Simulation summary

Ga2PaBr6 [#148] by r2SCAN+rVV10 → separation of the two highest valence bands in the VBM spin channel 1.64 eV, depth of the opposite-spin valence-band top below the VBM 1.67 eV
TlY(SO4)2 [#164] by r2SCAN → average volume per atom 17.1 A^3/atom
AsSeS [#5] by r2SCAN → r2SCAN electronic dielectric constant 7.66
C26H31NO3 [#1] by r2SCAN+rVV10 → minimum C–H interatomic distance 1.08 angstrom, minimum C–O interatomic distance 1.21 angstrom, minimum C–N interatomic distance 1.34 angstrom, dNN(C–C) 1.39 angstrom
AlAmTaO5 [#15] by r2SCAN shifted to the HSE06 gap → long-wavelength index of refraction 2.41, electronic contribution to the dielectric constant 5.83, refractive index at a wavelength of 589 nm 2.40, static electronic birefringence 0.079, birefringence at 589 nm 0.971, optical absorption edge at 1 μm⁻¹ (direct transitions only) 1.47 eV
HfTi2C3 [#164], (10-12)-oriented surface by r2SCAN → r2SCAN molecular adsorption energy of NH3 -0.95 eV
BaNd2In2O7 [#136] by r2SCAN (remark: 4f levels left out) → energy above the convex hull 0.0 meV atom⁻¹, ρ_calc 7.10 g cm⁻³
Fe3Co3Si2 [#160] by r2SCAN → shear elastic modulus 126 GPa, E-modulus 322 GPa